Calculated properties

DFT-r2SCAN predicts that Ni3Ge2 in Pnma has an interband ε2 (0.5 eV) of 107, an interband ε2 (0.75 eV) of 54, an interband ε2 (1 eV) of 32, an interband ε2 (1.25 eV) of 27, an interband ε2 (1.5 eV) of 26 and an interband ε2 (2 eV) of 14.

DFT-r2SCAN gives SrMgAu11 in C2/m an interband ε2 (3 eV) of 7.4 and an interband ε2 (5 eV) of 4.9.

DFT-r2SCAN predicts that Sc2Ni6B in R-3m has an interband ε2 (3 eV) of 15 and an interband ε2 (5 eV) of 8.6.

DFT-r2SCAN predicts that TiSnSe in P4/nmm has an interband ε2 (3 eV) of 25 and an interband ε2 (5 eV) of 9.6.

DFT-r2SCAN predicts that HfMoFe4 in F-43m has an interband ε2 (0.5 eV) of 34, an interband ε2 (0.75 eV) of 45, an interband ε2 (1 eV) of 64, an interband ε2 (1.25 eV) of 49, an interband ε2 (1.5 eV) of 36 and an interband ε2 (2 eV) of 29.

r²SCAN+rVV10 gives Sr3MgO in Pm-3m an interband ε2 (3 eV) of 5.8 and an interband ε2 (5 eV) of 2.0.

DFT-r2SCAN predicts that Co2RuIr2 in P-3m1 has an interband ε2 (0.5 eV) of 140, an interband ε2 (0.75 eV) of 96, an interband ε2 (1 eV) of 78, an interband ε2 (1.25 eV) of 61, an interband ε2 (1.5 eV) of 60 and an interband ε2 (2 eV) of 38.

DFT-r2SCAN gives ErNb6Sn5 in R-3m an interband ε2 (0.5 eV) of 70, an interband ε2 (0.75 eV) of 49, an interband ε2 (1 eV) of 38, an interband ε2 (1.25 eV) of 29, an interband ε2 (1.5 eV) of 25 and an interband ε2 (2 eV) of 20.

r²SCAN+U predicts that LaCu3O4 in Pm-3n has an interband ε2 (0.5 eV) of 16, an interband ε2 (0.75 eV) of 3.8, an interband ε2 (1 eV) of 2.2, an interband ε2 (1.25 eV) of 0.55, an interband ε2 (1.5 eV) of 0.17 and an interband ε2 (2 eV) of 0.20.

DFT-r2SCAN gives Ba2Au4ZnGa3 in P-4m2 an interband ε2 (3 eV) of 6.4 and an interband ε2 (5 eV) of 6.2.

DFT-r2SCAN predicts that Ga7Sn in I4/mmm has an interband ε2 (0.5 eV) of 67, an interband ε2 (0.75 eV) of 64, an interband ε2 (1 eV) of 67, an interband ε2 (1.25 eV) of 50, an interband ε2 (1.5 eV) of 46 and an interband ε2 (2 eV) of 20.

DFT-r2SCAN predicts that Ti4Ir2Zn3 in C2/m has an interband ε2 (3 eV) of 16 and an interband ε2 (5 eV) of 13.

DFT-r2SCAN predicts that La2Al3Si in Pmm2 has an interband ε2 (3 eV) of 15 and an interband ε2 (5 eV) of 9.2.

DFT-r2SCAN gives ZrCoP in P2_1/m an interband ε2 (0.5 eV) of 32, an interband ε2 (0.75 eV) of 26, an interband ε2 (1 eV) of 25, an interband ε2 (1.25 eV) of 28, an interband ε2 (1.5 eV) of 30 and an interband ε2 (2 eV) of 24.

DFT-r2SCAN gives Fe2NiPd in I4/mmm an interband ε2 (3 eV) of 17 and an interband ε2 (5 eV) of 5.9.

r²SCAN+rVV10 predicts that RbRhIrSb2 in I-4m2 has an interband ε2 (0.5 eV) of 5.0, an interband ε2 (0.75 eV) of 8.1, an interband ε2 (1 eV) of 8.0, an interband ε2 (1.25 eV) of 8.3, an interband ε2 (1.5 eV) of 9.6 and an interband ε2 (2 eV) of 15.